| Formula | Space group | Functional | Result |
|---|---|---|---|
| CuScSrTe<sub>3</sub> | #63 | hybrid DFT (HSE06) | bulk modulus in HSE06 42 GPa; shear modulus in HSE06 18 GPa; Young's modulus in HSE06 48 GPa |
| CaIn<sub>5</sub>Pd<sub>6</sub> | #65 | DFT (r2SCAN) | shear modulus 35.1 GPa; Young's modulus 95.6 GPa; Poisson ratio 0.36; density 9.65 g/cm³; hydrostatic bulk modulus 114 GPa; universal anisotropy index 1.4 |
| hcp In | - | BEEF-vdW | density of states within about 0.2 eV of the Fermi level 0.474 states/eV per atom; mean Fermi velocity 12.84 10⁵ m/s |
| Rb2LiYF6 | Fm-3m | DFT (r2SCAN) | energy above hull 30 meV/atom; cohesive energy 4.85 eV/atom; density 4.08 g/cm³ |